DFT results

rVV10 predicts that C3H20Cl2N2O5Pt (P-1, no. 2) has a cell volume of 593.8 Å³, a number of formula units Z of 2 and a volume per atom of 8.997 Å³.